Calculated properties

InPd [C2/m, No. 12]
functional: DFT-r2SCAN
unit cell volume: 373.4 Å³
number of formula units Z: 10

Ni2TiSn [Fm-3m]
functional: PBE+D3
unit cell volume (16 atoms): 221.1 Å³
volume per atom: 13.82 Å³

MoV$_2$O$_8$ [Cmm2, No. 35]
functional: DFT-r2SCAN
unit cell volume (22 atoms): 289.0 Å³

MgZnO2 [P3m1]
functional: BLYP
unit cell volume: 50.13 Å³
number of atoms in the cell: 4

Al$_2$O$_2$Se [I4/mmm, No. 139]
functional: DFT (LDA)
unit cell volume (10 atoms): 120.2 Å³
volume per atom: 12.02 Å³

HfY$_2$N$_2$ [P$\bar{3}$m1, No. 164]
functional: DFT-r2SCAN
unit cell volume (5 atoms): 83.40 Å³
volume per atom: 16.68 Å³

NbTiBaLiO$_6$ [F$\bar{4}$3m, No. 216]
functional: DFT-r2SCAN
unit cell volume (Z = 4): 498.2 Å³

Al$_4$PAs$_2$Sb [R3m, No. 160]
functional: DFT (LDA)
unit cell volume (hexagonal axes): 556.2 Å³
number of formula units Z: 3

CoThC$_2$ [Amm2, No. 38]
functional: DFT-r2SCAN
unit cell volume: 105.0 Å³
number of formula units Z: 2
volume per atom: 13.13 Å³

RuLaC$_2$ [Amm2, No. 38]
functional: DFT-PBEsol
unit cell volume (8 atoms): 118.3 Å³
volume per atom: 14.79 Å³

CaPbZnWO6 [Pc]
functional: r2SCAN+rVV10
unit cell volume: 242.8 Å³
number of formula units Z: 2

Ba5Mg4In4 [C2/m]
functional: DFT-PBEsol
remark: doubtful: it relaxed to a cell whose proportions differ from the given one's by over 8%
unit cell volume (26 atoms): 876.8 Å³
volume per atom: 33.72 Å³

CrAgO$_3$ [C2/c, No. 15]
functional: r2SCAN+U
unit cell volume (Z = 8): 536.8 Å³

NbPSe [P4/nmm]
functional: DFT-HSE06
unit cell volume (Z = 2): 112.6 Å³
volume per atom: 18.76 Å³

CsHf12C3N12 [C2/m]
functional: DFT-PBEsol
unit cell volume (56 atoms): 832.2 Å³
volume per atom: 14.86 Å³

In$_2$Zr$_4$BO [P$\bar{3}$m1, No. 164]
functional: DFT-r2SCAN
unit cell volume (Z = 1): 149.4 Å³

CoRu$_3$Sc$_4$ [Fmmm, No. 69]
functional: DFT-PBEsol
unit cell volume: 496.7 Å³
number of formula units Z: 4

BaLa5Zn6 [Cmmm]
functional: DFT-r2SCAN
unit cell volume: 657.1 Å³
number of formula units Z: 2

SrCO3 [R32]
functional: DFT-PBE
unit cell volume (hexagonal axes): 223.4 Å³
number of atoms in the cell: 15
volume per atom: 14.89 Å³

W$_2$InKO$_8$ [P$\bar{3}$m1, No. 164]
functional: DFT-r2SCAN
unit cell volume: 213.6 Å³
number of atoms in the cell: 12

Zr4Co4Si7 [I4/mmm]
functional: DFT-r2SCAN
unit cell volume: 835.2 Å³
number of atoms in the cell: 60
volume per atom: 13.92 Å³

MgZn3Hg2S5Se [Cm]
functional: DFT-r2SCAN
unit cell volume (Z = 2): 541.2 Å³

VTiO$_4$ [Pmc2$_1$, No. 26]
functional: DFT-PBEsol
unit cell volume (Z = 2): 191.4 Å³

KRbP$_6$ [P4/nbm, No. 125]
functional: PET-MAD-S 1.6 (machine-learned potential)
unit cell volume (16 atoms): 523.5 Å³
volume per atom: 32.72 Å³

NbY$_2$S$_5$ [Pnma, No. 62]
functional: r2SCAN+rVV10
unit cell volume (32 atoms): 626.6 Å³

rock-salt HfN [Fm$\bar{3}$m, No. 225]
functional: revTPSS
unit cell volume (8 atoms): 92.48 Å³
volume per atom: 11.56 Å³

Zn$_6$Nb$_2$Ti [P6/mmm, No. 191]
functional: DFT-r2SCAN
unit cell volume (9 atoms): 136.2 Å³

Hf3ZrTa2W2Si4 [Pm]
functional: DFT-r2SCAN
unit cell volume: 204.4 Å³
number of formula units Z: 1

ReW2MoSe8 [Imm2, #44]
functional: rev-vdW-DF2
unit cell volume: 492.3 Å³
number of atoms in the cell: 24
volume per atom: 20.51 Å³

ZnCdMgSe$_3$ [Imm2, No. 44]
functional: DFT-r2SCAN
unit cell volume: 310.4 Å³
number of formula units Z: 2

InCuF$_4$ [Cmmm, No. 65]
functional: SevenNet-0 (machine-learned potential)
unit cell volume: 176.0 Å³
number of atoms in the cell: 12

NiCu [P-6m2]
functional: DFT-PBEsol
remark: doubtful
unit cell volume (Z = 5): 108.7 Å³